Simulation summary

At the r2SCAN+rVV10 level, RbNa₂LiI₄ (Cmcm, #63) shows a unit-cell volume (32 atoms) of 1144 Å³.
At the PBEsol level, Pt₁₄CuGe (R3m, #160) shows a unit-cell volume (hexagonal axes, 48 atoms) of 710.9 Å³.
At the SevenNet-0 (machine-learned potential) level, L21 FeCo₂Ga shows a unit-cell volume (Z = 4) of 187.5 Å³ and a volume per atom of 11.72 Å³.
At the PBE level, orthorhombic dimolybdenum carbide shows a unit-cell volume of 150.4 Å³ and a number of atoms in the cell of 12.
At the PBEsol level, ZnCdIn₄Se₈ (C2, #5) shows a unit-cell volume of 765.7 Å³ and a number of atoms in the cell of 28.
According to r²SCAN, Sc₂RuIn₃ (P6₃/mmc, #194) has a unit-cell volume of 247.8 Å³, a number of formula units Z of 2 and a volume per atom of 20.65 Å³.
According to HSE06, Al5P2AsSb2 (I-4m2) has a unit-cell volume of 485.1 Å³ and a number of formula units Z of 2.
At the PET-OMat-S (machine-learned potential) level, Hf₆TlGaN (F4̄3m, #216) shows a unit-cell volume of 689.4 Å³, a number of atoms in the cell of 36 and a volume per atom of 19.15 Å³.
At the r2SCAN+U level, MgFeF₅ (C2/c, #15) shows a unit-cell volume of 343.8 Å³ and a number of atoms in the cell of 28.
According to r²SCAN, LaBe₂N₂ (P4/mbm, #127) has a unit-cell volume of 118.1 Å³ and a number of atoms in the cell of 10.
At the r²SCAN level, B1 titanium carbide shows a unit-cell volume of 81.33 Å³ and a number of atoms in the cell of 8.
According to HSE06+D3, C₁₄H₁₂N₄S₂F₂ (P1̄, #2) has a unit-cell volume of 715.4 Å³ and a number of atoms in the cell of 68.